Calculated properties

LiAl3 in P63/mmc, #194; DFT (r2SCAN); unit cell volume: 128.1 Å³; number of atoms in the cell: 8
Ga4GeAs2Se in I-42m, #121; DFT (PBEsol); unit cell volume: 370.0 Å³; number of atoms in the cell: 16
AuSnAs in C2, #5; DFT (r2SCAN); unit-cell volume (Z = 4): 302.2 Å³
strontium hexaferrite (SrFe12O19); r2SCAN+U; unit cell volume: 695.0 Å³; number of atoms in the cell: 64; volume per atom: 10.86 Å³
Sr2PbSnO6 in P4/mmm, #123; DFT (PBE); volume of the unit cell (Z = 1): 148.3 Å³
NaTlF4 in I41/amd, #141; r2SCAN+rVV10; conventional cell volume: 304.1 Å³; number of formula units Z: 4
Zr3TaPt4Pd8 in I4/mmm, #139; DFT (r2SCAN); volume of the unit cell: 509.0 Å³; number of atoms in the cell: 32
Th2Pd2In in P4/mbm, #127; DFT (r2SCAN); unit cell volume: 240.4 Å³; number of formula units Z: 2
LiMoP2O8 in P21/c, #14; DFT (PBE); unit cell volume (Z = 2): 299.1 Å³
Ba2HgTaO6 in R-3, #148; r2SCAN+rVV10; unit cell volume (hexagonal axes): 444.0 Å³; number of atoms in the cell: 30
KPd2GaSe4 in P4/nmm; hybrid DFT (HSE06); conventional cell volume (Z = 2): 429.8 Å³
Mg7Mn3V3O13 in R3, #146; DFT (r2SCAN); volume of the unit cell (hexagonal axes, Z = 3): 762.1 Å³